First-principles data

When orthorhombic MgSnN2 (space group Pna21, No. 33) (at 600 K) is calculated with r2SCAN, the intragranular κ_lat along the a axis (grain size 100 nm) is 8.1 W/mK, the single-grain lattice thermal conductivity κ_l (b axis, 100 nm grain) is 7.9 W/mK and the lattice thermal conductivity along the c axis within a single 100 nm grain is 10 W/mK.